DFT results

formula & symmetry & case & theory & remark & result \\
\hline
Bi2NiO6 & P42/mnm & (001) surface, ending in NiO2 over BiO2 and, on the other side, ending in BiO2 over BiO2 & r2SCAN meta-GGA & - & mean surface energy γ 1.26 J/m^2; half the trace of the mean surface stress tensor (tensile positive) 1.1 N/m \\
Ba4BiFe5O13 & P63mc & (10-10) surface & r2SCAN meta-GGA & perhaps lowered by a distortion & surface energy γ 0.80 J/m^2 \\
AgAlSe$_{2}$(101)/CuInSe$_{2}$(101) stack & - & - & r²SCAN+rVV10 & not checked against measurements & VBO (film relative to the substrate) -0.91 eV; CBO (film relative to the substrate) 0.85 eV \\
Bi11In20GaSe48 & F222 & - & HSEsol & - & calculated band gap 1.54 eV \\